Simulation summary

DFT (r2SCAN) gives NiPd3 (space group P-3m1) (remark: the magnetic order is undecided) a total magnetic moment of 0.00 μB per formula unit.
DFT (r2SCAN) predicts that Cu15Au4Ge (space group P4/mmm) has a total magnetic moment of 0.00 μB per formula unit.
r²SCAN+U predicts that Zn4Cr3Mo(P2O7)4 (space group P1) (remark: the magnetic order is undecided) has a total magnetic moment of 8.00 μB per formula unit.
DFT (r2SCAN) gives TiRuH (space group P4/mmm) a total magnetic moment of 0.00 μB per formula unit.
HSE06+D3 predicts that Hg3CdTe4 (space group P-43m) has a total magnetic moment of 0.00 μB per formula unit.
DFT (r2SCAN) predicts that CrHfCN (space group Cm) has a total magnetic moment of 0.00 μB per formula unit.
r²SCAN+rVV10 predicts that ThSb3 (space group P4/nmm) has a total magnetic moment of 0.00 μB per formula unit.
DFT (r2SCAN) predicts that double perovskite Sr2YTaO6 has a total magnetic moment of 0.00 μB per formula unit.
DFT (PBE) predicts that Ti2Ta2Co5Ni (space group P4/mmm) (remark: another spin order may be lower) has a total magnetic moment of 3.52 μB per formula unit.
r²SCANh predicts that Ag8AlRh7S16 (space group C2/m) has a total magnetic moment of 0.00 μB per formula unit.
DFT (r2SCAN) gives V5Fe8Al3 (space group Pm-3m) a total magnetic moment of 0.00 μB per formula unit.
DFT (r2SCAN) predicts that Sr3PO4N (space group C2/m) has a total magnetic moment of 0.00 μB per formula unit.
r²SCAN+U+rVV10 predicts that YCr(BO3)2 (space group R-3) (remark: the magnetic order is undecided) has a total magnetic moment of 3.0 μB per formula unit.
DFT (PBEsol) gives K2FeCoSe4 (space group C2) (remark: another spin order may be lower) a total magnetic moment of 1.05 μB per formula unit.
DFT (r2SCAN) gives Hf7Ti2Tl6 (space group P-3c1) a total magnetic moment of 0.00 μB per formula unit.
HSE12s predicts that CrCoPt2 (space group P4/mmm) (remark: doubtful: the cell isn't fully relaxed) has a total magnetic moment of 6.48 μB per formula unit.
DFT (r2SCAN) gives Li4IrO4 (space group C2/m) (remark: not the ground state) a total magnetic moment of 3.00 μB per formula unit.
r²SCAN+rVV10 predicts that phenacite (Be2SiO4) has a total magnetic moment of 0.00 μB per formula unit.
DFT (r2SCAN) predicts that KPuGeO5 (space group C2/c) has a total magnetic moment of 3.00 μB per formula unit.
DFT (r2SCAN) predicts that Sr2InSbO6 (space group P21/c) has a total magnetic moment of 0.00 μB per formula unit.
DFT (r2SCAN) predicts that Na3W4O12 (space group Im-3) has a total magnetic moment of 0.00 μB per formula unit.
DFT (PBEsol) gives FeC2N2S2 (space group C2/m) (remark: other calculations of this phase find no net moment) a total magnetic moment of 4.00 μB per formula unit.
r²SCAN+rVV10 gives ThP2 (space group Pnma) a total magnetic moment of 0.00 μB per formula unit.
DFT (r2SCAN) gives Nd3In4Ge (space group I4/mcm) (remark: 4f moments left out) a total magnetic moment of 0.00 μB per formula unit.
DFT (r2SCAN) gives Li5AmO6 (space group C2/m) a total magnetic moment of 2.00 μB per formula unit.
DFT (PBE) gives Gd2CdS4 (space group I-42d) a total magnetic moment of 0.00 μB per formula unit.
B3LYP gives Pb2HfO4 (space group Pbam) a total magnetic moment of 0.00 μB per formula unit.
DFT (r2SCAN) predicts that garnet-type Na3Sc2V3O12 has a total magnetic moment of 0.00 μB per formula unit.
DFT (r2SCAN) gives SrAgNbO4 (space group P3) a total magnetic moment of 0.00 μB per formula unit.
DFT (r2SCAN) gives Li3FeN2 (space group Cm) a total magnetic moment of 0.00 μB per formula unit.
DFT (r2SCAN) predicts that CaPdSn2 (space group Cmcm) has a total magnetic moment of 0.00 μB per formula unit.
DFT (PBE) gives PtNiC (space group Fdd2) a total magnetic moment of 0.00 μB per formula unit.